Sc2Ir3Ga intermetallic (#164), (10-10) surface, film thickness 7.6 Å
functional: r²SCAN+SOC
remark: doubtful: it includes the strain energy of another functional's geometry
surface energy per unit area: 2.2 J m-2

CdCN3H6Br3 (#15)
functional: r²SCAN and r²SCAN+rVV10
optical permittivity ε_opt: 3.08
index of refraction (n): 1.76
refractive index anisotropy (Δn): 0.128
reflectance R (hν < Eg): 0.075
electronic contribution to the polarizability: 20.4 Å³ per formula unit
highest LO frequency of the IR-active modes: 3650 cm⁻¹

BaTe3 (barium telluride) (#51)
functional: r²SCAN+rVV10
N(EF) with SOC: 0.12 per eV per atom

BaAu2Ga (Pnma)
functional: DFT-r2SCAN
worst-axis resistivity scaling figure of merit ρ0 × λ: 58.3 ×10⁻¹⁶ Ω m²

BaMn2Bi2 intermetallic (#139)
functional: r²SCAN+rVV10
net magnetization: 0.0 Bohr magnetons per atom

Sc4CoZn intermetallic (#216)
functional: DFT-r2SCAN
magnitude of e²qQ/h at the Zn site: 1.14 MHz
max. NQR freq. (Zn): 0.341 MHz

La2SbN (#129)
functional: r²SCAN+rVV10
perceptual lightness L*: 66
a*: -1
b* value: 0.00
C* value in CIELAB color space: 1

ScRh2Sb (I4/mmm)
functional: DFT-r2SCAN
electric field gradient Vzz at Sb: 3.00 ×10²¹ V/m²
electric field gradient asymmetry η at the antimony nucleus: 0.00
magnitude of e²qQ/h at the Sb site: 39.4 MHz
max. NQR freq. (Sb): 11.8 MHz

Er4Sb3 (erbium antimonide) (#220)
functional: DFT-r2SCAN
temperature coefficient of resistivity at 300 K: 0.34 % per K
volume resistivity at 77 K: 25 μΩ-cm
300 K resistivity of a 8 nm line along the most conductive of the three axes: 140 μΩ-cm
current-weighted average electron MFP ⟨ℓ⟩ at 300 K: 2.1 nm
Drude relaxation time at 300 K: 7.1 fs
electronic thermal conductivity from the Wiedemann–Franz law at 300 K: 6.1 W/m·K

Ti3Co4 (I4/mmm)
functional: DFT-PBEsol
DOS near EF (about ±0.2 eV): 1.210 states/eV per atom
maximum site-projected spin moment: 1.351 μ_B

YPd5Al intermetallic (#123)
functional: DFT-r2SCAN
Y-4d N(EF) per eV per Y atom: 0.48
Pd-4d N(EF) per eV per Pd atom: 0.091
Al-3p N(EF) per eV per Al atom: 0.35

C40 WAl2
functional: DFT-r2SCAN
reflectance at 450 nm: 32 %
reflectance at 550 nm: 44 %
reflectance at 633 nm: 49 %
reflectance at 650 nm: 50 %

PtCu3Zn4 (Pmma)
functional: DFT-r2SCAN
bare intraband plasma frequency ħω_p: 7.06 eV
minimum Drude plasma frequency over polarization directions: 6.60 eV
energy of the lowest plasmon mode: 13.26 eV
plasmonic quality factor −ε1/ε2 at 633 nm: 1.9
solar absorptance of an opaque sample: 21 %
T_lum (film thickness 10 nm): 40 %

ScMgCd2 intermetallic (#225)
functional: DFT-r2SCAN
V/N: 21 Å³/atom

CoBa2I6 (C2/m)
functional: SCAN+rVV10
net magnetization: 0.3 Bohr magnetons per atom

Rb2MgU2Te6 (rubidium magnesium uranium telluride) (#12)
functional: r²SCAN+rVV10
average atomic basin volume of rubidium from Bader analysis: 30.6 Å^3
average atomic basin volume of magnesium from Bader analysis: 7.2 Å^3
average atomic basin volume of uranium from Bader analysis: 22.8 Å^3
average atomic basin volume of tellurium from Bader analysis: 49.7 Å^3